crystal	symmetry	method	result
monoclinic NiCo(PO₄)₂	P2₁/m, No. 11	r2SCAN+U	principal EFG component V_zz at the Ni site 1.77 ×10²¹ V/m²; η of the EFG at Ni 0.40; absolute value of the nuclear quadrupole coupling constant of nickel 6.94 MHz; max. NQR freq. (Ni) 3.56 MHz; principal EFG component V_zz at the Co site 17.9 ×10²¹ V/m²; η of the EFG at Co 0.59
Ca2NiGa7	P-4m2	DFT (r2SCAN)	principal EFG component V_zz at the Ca site -0.97 ×10²¹ V/m²; η of the EFG at Ca 0.65; absolute value of the nuclear quadrupole coupling constant of calcium 0.962 MHz; max. NQR freq. (Ca) 0.197 MHz; principal EFG component V_zz at the Ni site -0.65 ×10²¹ V/m²; η of the EFG at Ni 0.00
K3PbIn3I8	R-3m	r2SCAN+rVV10	principal EFG component V_zz at the K site 0.42 ×10²¹ V/m²; η of the EFG at K 0.78; absolute value of the nuclear quadrupole coupling constant of potassium 0.619 MHz; max. NQR freq. (K) 0.339 MHz; principal EFG component V_zz at the Pb site -0.077 ×10²¹ V/m²; η of the EFG at Pb 0.00
monoclinic AgNi(CO₃)₂	C2/c, No. 15	r2SCAN+U	principal EFG component V_zz at the Ag site 9.91 ×10²¹ V/m²; η of the EFG at Ag 0.05; principal EFG component V_zz at the Ni site -2.06 ×10²¹ V/m²; η of the EFG at Ni 0.25; absolute value of the nuclear quadrupole coupling constant of nickel 8.05 MHz; max. NQR freq. (Ni) 4.07 MHz